Calculated properties

Within GGA-PBEsol, Ge8Mo3Ti [Pm, #6] is found to have a unit cell volume (12 atoms) of 188.1 Å³ and a volume per atom of 15.68 Å³.
Within LDA, SnTe [I4/mmm, #139] is found to have a cell volume (Z = 4) of 246.2 Å³.
Within r²SCAN, Mo2NbTi8 [C2/m, #12] is found to have a unit-cell volume of 371.6 Å³ and a number of atoms in the cell of 22.
Within B3LYP, B2Bi2O7Zn [Pba2, #32] is found to have a unit-cell volume (48 atoms) of 606.2 Å³.
Within GGA-PBE, CaSn3Sr5 [Imm2, #44] is found to have a unit cell volume of 757.1 Å³, a number of atoms in the cell of 18 and a volume per atom of 42.06 Å³.
Ga3GeIn2 [Pm, #6] was studied in HSE, where its volume of the unit cell (Z = 1) equals 128.6 Å³.
Within GGA-PBEsol, NbNiTa2 [P4/mmm, #123] is found to have a volume of the unit cell (Z = 1) of 63.30 Å³.
Within r²SCAN, IrSn2Y3 [Pnma, #62] is found to have a cell volume of 628.6 Å³ and a number of atoms in the cell of 24.
Within r2SCAN+rVV10, AgBaHoSe3 [Cmcm, #63] is found to have a unit cell volume (24 atoms) of 633.6 Å³.
superhydrous phase B (H4Mg10O18Si3) [Pnnm, #58] was studied in r²SCAN, where its cell volume equals 621.6 Å³, its number of atoms in the cell equals 70 and its volume per atom equals 8.880 Å³.
Cs2Se [Fm-3m] was studied in r2SCAN+rVV10, where its volume of the conventional unit cell equals 581.9 Å³ and its number of atoms in the cell equals 12.
BaMg6Zn2 [P4/mmm, #123] was studied in r²SCAN, where its unit cell volume (Z = 1) equals 220.1 Å³.